nickel aluminum oxide (P4122, No. 91)
functional: r2SCAN+U
one-dimensional rms displacement of Ni atoms at 0 K: 0.036 angstrom
one-dimensional rms displacement of Al atoms at 0 K: 0.041 angstrom
one-dimensional rms displacement of O atoms at 0 K: 0.049 angstrom

CoTeO3 (Pnma)
functional: r2SCAN+U
one-dimensional rms displacement of Co atoms at 0 K: 0.043 angstrom
one-dimensional rms displacement of Te atoms at 0 K: 0.032 angstrom
one-dimensional rms displacement of O atoms at 0 K: 0.057 angstrom

potassium zirconium fluoride (C2/c, No. 15)
functional: r²SCAN
one-dimensional rms displacement of K atoms at 0 K: 0.061 angstrom
one-dimensional rms displacement of Zr atoms at 0 K: 0.036 angstrom
one-dimensional rms displacement of F atoms at 0 K: 0.066 angstrom

Ba3AlAs3 (Cmce)
functional: r2SCAN+rVV10
one-dimensional rms displacement of Ba atoms at 0 K: 0.042 angstrom
one-dimensional rms displacement of Al atoms at 0 K: 0.053 angstrom
one-dimensional rms displacement of As atoms at 0 K: 0.047 angstrom